r²SCAN+U run on monoclinic Sr2TaMoO6 (space group P2_1/c, #14) finished: elastic modulus c11 = 268 GPa, elastic modulus c12 = 140 GPa, elastic modulus c13 = 112 GPa, elastic modulus c22 = 268 GPa, elastic modulus c23 = 93.4 GPa, elastic modulus c33 = 316 GPa
r²SCAN with spin–orbit coupling run on tetragonal Ag4TeO5 (space group I4/m, #87) (remark: The undoped crystal's own electrons and holes change the coefficient by 10 μV/K or more up to 10¹⁹ per cm³ at 300 K, up to 10²¹ at 600 K and up to 10²¹ at 900 K, and the second set's often at heavier doping and lower temperature too. Those values, of which some even have their sign reversed, hang on the gap, and on giving electrons and holes the same relaxation time. r2SCAN usually makes a gap too narrow. HSE06 gives these bands a gap of 0.86 eV) finished: intrinsic Seebeck coefficient at room temperature = -172 μV K⁻¹, intrinsic Seebeck coefficient at 600 K = -121 μV K⁻¹, intrinsic Seebeck coefficient at 900 K = -110 μV K⁻¹
r2SCAN run on Sr6Cr9O2S22 (space group R-3) finished: d ln M/d ln V = 0.29, K = 48.0 GPa
r²SCAN+rVV10 run on trigonal GeSb4Te7, Pd_{Ge}, substituted fraction x = 1/4 finished: lattice parameter a = 4.248 Å, lattice parameter c = 23.91 Å, mean distance between the dopant and its 6 nearest neighbours = 2.853 Å, relative change in volume per atom = -1.915 %
r2SCAN run on tetragonal ScHf2Si2 (space group P4/mbm, #127) finished: mean Bader effective charge Q_B of Sc = 1.37 e, mean Bader effective charge Q_B of Hf = 1.09 e, mean Bader effective charge Q_B of Si = -1.78 e
r²SCAN+rVV10 run on TiAl3-type NbGa3 (101) on top of orthorhombic CaBr2 (010) finished: smallest cross-interface atomic separation = 2.61 Å, interface dipole (ID) = -0.28 eV
r2SCAN run on tetragonal FeNi12Sb3 (space group P4/mmm, #123) finished: avg. Bader vol. (Fe) = 10.3 Å3, avg. Bader vol. (Ni) = 11.3 Å3, avg. Bader vol. (Sb) = 16.2 Å3
r2SCAN run on monoclinic Sc3NiSi3 (space group C2/m, #12) finished: λ_ep⟨(ħω)²⟩ in r²SCAN, including any correction for spin–orbit coupling = 239 meV², ω_log = 21.2 meV
r²SCAN+rVV10 run on tetragonal LiBiSe2 (space group I4_1/amd, #141) (remark: without spin-orbit coupling) finished: calculated electronic band gap = 0.69 eV
r2SCAN run on tetragonal BaNi2InSn (space group P4/nmm, #129) finished: ε″ (interband, 0.5 eV) = 66, ε″ (interband, 0.75 eV) = 41, ε″ (interband, 1 eV) = 26, ε″ (interband, 1.25 eV) = 20, ε″ (interband, 1.5 eV) = 16, ε″ (interband, 2 eV) = 13
r2SCAN run on orthorhombic Na2PtS2 (space group Cmc2_1, #36), temp. 300 K finished: median group velocity v_g of the heat carriers in the direction of maximum thermal conductivity = 2.5 km s⁻¹, κ-weighted median phonon lifetime for transport along the most conductive direction = 4.5 ps
r2SCAN run on Bi2Si2O7 (space group C2/m) finished: electron effective mass m_n* (density of states) = 0.81 m_0, conduction band effective density of states N_c at room temperature = 1.8e+19 per cm³, energy distance from the lowest conduction band to the next = 1.81 eV, m_h = 1.0 m_0, DOS effective mass m*_DOS (holes) = 1.7 m_0, effective density of states in the valence band at room temperature = 5.8e+19 per cm³